DFT results

* Ag2HgSnS4 (I-42m): r2SCAN+rVV10 hull distance 21 meV/atom, E_coh per atom 3.15 eV/atom, calculated density 5.66 g/cc, E_form (SOC) -0.289 eV/atom; vs experimental value: Ag2HgSnS4 (orthorhombic): density = 5.774 g/cm³ (calculated from lattice parameters, X-ray)
* ordered K0.5Na0.5InBr4 (I-4m2): r2SCAN+rVV10 hull distance 77 meV/atom, E_coh per atom 2.83 eV/atom, calculated density 3.46 g/cc
* Cs2K2HgBi2 (R-3m): r2SCAN+rVV10 hull distance 12 meV/atom, E_coh per atom 1.82 eV/atom, calculated density 4.59 g/cc, E_form (SOC) -0.508 eV/atom
* C18H14N4S3 (C2/c): r2SCAN+rVV10 hull distance 233 meV/atom, E_coh per atom 5.08 eV/atom, calculated density 1.56 g/cc